Calculated properties

| Crystal | Symmetry | Theory | Result |
|---|---|---|---|
| Ag2 O12 Sr1 V4 | P4/nbm, #125 | DFT (r2SCAN) | unit cell volume (38 atoms) 552.5 Å³; volume per atom 14.54 Å³ |
| BiSc6Se4 | Cmcm | DFT (r2SCAN) | unit cell volume 955.7 Å³; number of atoms in the cell 44 |